First-principles data

With r2SCAN+rVV10, we obtain for HfP2S6 (Fdd2) a distance to the convex hull of 0.0 meV atom⁻¹, a cohesive energy of 4.36 eV/atom, a D$_{calc}$ of 3.06 g/cm³ and a ΔH$_f$ (incl. SOC) of -0.780 eV/atom.
With r2SCAN+U, we obtain for ZnCrF$_5$ (P2$_1$/c, no. 14) a distance to the convex hull of 50 meV atom⁻¹ and a D$_{calc}$ of 4.17 g/cm³.
Calculations on CeIrH$_4$ (C2/c, no. 15) with r2SCAN yield a distance to the convex hull of 9 meV atom⁻¹, a cohesive energy of 4.01 eV/atom, a D$_{calc}$ of 8.66 g/cm³ and a ΔH$_f$ (incl. SOC) of -0.593 eV/atom.
In experiments on KF·4H2O (P21/c), the density is 1.45 g/cm³. With r2SCAN+rVV10, we obtain for KF·4H$_2$O (P2$_1$/c, no. 14) a distance to the convex hull of 0.0 meV atom⁻¹, a cohesive energy of 3.62 eV/atom and a D$_{calc}$ of 1.51 g/cm³.
In experiments on Ce3InS6 (P21212), the density is 5.18 g/cm³ (La3InS6 type, directly measured density). Calculations on Ce3InS6 (P21212) with r2SCAN yield a distance to the convex hull of 0.0 meV atom⁻¹, a cohesive energy of 5.22 eV/atom and a D$_{calc}$ of 5.16 g/cm³.
Calculations on RhGeTe$_3$ (R$\bar{3}$, no. 148) with r2SCAN+rVV10 yield a distance to the convex hull of 26 meV atom⁻¹, a cohesive energy of 3.78 eV/atom, a D$_{calc}$ of 6.92 g/cm³ and a ΔH$_f$ (incl. SOC) of -0.296 eV/atom.
With r2SCAN+U, we obtain for Ag$_3$PuCl$_6$ (R$\bar{3}$, no. 148) a distance to the convex hull of 31 meV atom⁻¹ and a D$_{calc}$ of 4.93 g/cm³.
With r2SCAN, we obtain for Cs$_5$RbAu$_6$ (Immm, no. 71) a distance to the convex hull of 11 meV atom⁻¹, a cohesive energy of 2.41 eV/atom, a D$_{calc}$ of 6.98 g/cm³ and a ΔH$_f$ (incl. SOC) of -0.287 eV/atom.